DFT (r2SCAN) predicts that Ca2Cu3AgSb4 (P-4m2) has a calculated energy gap of 0.00 eV.
DFT (r2SCAN) predicts that a (001)-cut slab of ScIrAl2 (about 14 Å thick (on the ordered crystal's own axes), with Ga for the outermost Al) has a calculated energy gap of 0.00 eV.
hybrid DFT (HSE06) predicts that orthorhombic KNaTiS3 (Cmcm) has a calculated energy gap of 2.24 eV.
r2SCAN+U+rVV10 predicts that monoclinic CrSbF10 (P2_1/c) has a calculated energy gap of 1.15 eV.
hybrid DFT (HSE06) gives trigonal Y3Cu3SeS5 (P31m) a calculated energy gap of 2.43 eV.
AM05 predicts that tetragonal LiAlCu6 (P4/mmm) has a calculated energy gap of 0.00 eV.
rSCAN gives nadorite (PbSbO2Cl) a calculated energy gap of 2.30 eV.
hybrid DFT (HSE06) predicts that kesterite Cu2ZnSnS4 has a calculated energy gap of 1.31 eV.
DFT (r2SCAN) predicts that cubic W3Mn (Pm-3n) has a calculated energy gap of 0.00 eV.
HSE06@PBE gives monoclinic ordered Ge0.125Si0.875 (Cm) a calculated energy gap of 1.10 eV.
DFT (r2SCAN) gives NaCd2InS4 (Cm) a calculated energy gap of 1.63 eV.
hybrid DFT (HSE06) gives a statistically disordered mixed crystal of Ti0.75Ru0.25O2 (P4_2/mnm) a calculated energy gap of 1.80 eV.
hybrid DFT (HSE06) gives orthorhombic AlB2P2As (Imm2) (-0.5% biaxial strain in the (100) plane) a calculated energy gap of 0.97 eV.
DFT (r2SCAN) gives rhombohedral CePuN2 (R-3m) a calculated energy gap of 0.00 eV.
hybrid DFT (HSE06) gives Na3Y3HfS8 (R-3m) a calculated energy gap of 2.91 eV.
PBEsol+DMFT predicts that tetragonal YNi2In4 (I4/mmm) has a calculated energy gap of 0.00 eV.
hybrid DFT (HSE06) gives the (110) surface of SrCa5Mg4 (P4/mmm) (5.6 Å film) a calculated energy gap of 0.00 eV.
PBEsol+DMFT gives tetragonal FePdNi2 (P4/mmm) a calculated energy gap of 0.00 eV.
hybrid DFT (HSE06) predicts that orthorhombic Ag2S3 (Fdd2) has a calculated energy gap of 2.23 eV.
hybrid DFT (HSE06) predicts that Y2Au6Si3 (P-62m) has a calculated energy gap of 0.00 eV.
DFT (r2SCAN) gives tetragonal Ca2WAl (P4/nmm) a calculated energy gap of 0.00 eV.
BLYP gives PtCu5Al4 (P3m1) (-1.2% biaxial strain in the (0001) plane) a calculated energy gap of 0.00 eV.
PBEsol+DMFT predicts that cubic CoNi5S8 (F-43m) (+0.8% uniaxial strain along [110]) has a calculated energy gap of 0.00 eV.
DFT-PBEsol gives the (110) surface of W2IrRh (P4/mmm) (5.8 Å film) a calculated energy gap of 0.00 eV.
DFT (r2SCAN) predicts that orthorhombic ScPtAl2 (Cmcm) has a calculated energy gap of 0.00 eV.
DFT (r2SCAN) predicts that orthorhombic Sr2CuHfS5 (Cmc2_1) has a calculated energy gap of 0.00 eV.
SG4 predicts that ScO3 (Cmcm) has a calculated energy gap of 0.00 eV.
hybrid DFT (HSE06) predicts that rhombohedral CsErO2 (R-3m) has a calculated energy gap of 3.78 eV.
DD-r2SCANH with spin-orbit coupling predicts that monoclinic LiPaUO6 (C2/c) has a calculated energy gap of 3.83 eV.
hybrid DFT (HSE06) gives hexagonal PtMoTe4 (P-6m2) a calculated energy gap of 0.00 eV.
hybrid DFT (HSE06) gives trigonal SnSi5 (P-3m1) a calculated energy gap of 0.41 eV.
DFT (r2SCAN) predicts that monoclinic LaPN2 (C2/c) has a calculated energy gap of 1.08 eV.